Calculated properties

Q: What does r2SCAN meta-GGA give for SnNi$_2$Mg$_2$ (C2/c)?
A: The unsigned quadrupole coupling constant (QCC) of Ni is 6.07 MHz, the highest NQR transition frequency for Ni is 3.46 MHz, the Sn-site V$_{zz}$ is -14.6 ×10²¹ V/m² and the (V$_{xx}$ − V$_{yy}$)/V$_{zz}$ at the Sn site is 0.16.

Q: What does r²SCAN+U give for CoK$_4$O$_4$ (P4$_2$/nmc)?
A: The unsigned quadrupole coupling constant (QCC) of Co is 0.971 MHz, the highest NQR transition frequency for Co is 0.208 MHz, the O-site V$_{zz}$ is 4.05 ×10²¹ V/m², the (V$_{xx}$ − V$_{yy}$)/V$_{zz}$ at the O site is 0.22, the unsigned quadrupole coupling constant (QCC) of O is 2.51 MHz and the highest NQR transition frequency for O is 0.745 MHz.

Q: What does r2SCAN meta-GGA give for Ag$_2$ScSr (P4/mmm)?
A: The unsigned quadrupole coupling constant (QCC) of Sc is 8.65 MHz, the highest NQR transition frequency for Sc is 1.85 MHz, the Ag-site V$_{zz}$ is -2.23 ×10²¹ V/m² and the (V$_{xx}$ − V$_{yy}$)/V$_{zz}$ at the Ag site is 0.00.

Task: estimate the r²SCAN+rVV10 result for TaOIBrCl (C2/m).
Answer: unsigned quadrupole coupling constant (QCC) of O 0.374 MHz, highest NQR transition frequency for O 0.101 MHz, I-site V$_{zz}$ 26.2 ×10²¹ V/m², (V$_{xx}$ − V$_{yy}$)/V$_{zz}$ at the I site 0.51, unsigned quadrupole coupling constant (QCC) of I 436 MHz and highest NQR transition frequency for I 125 MHz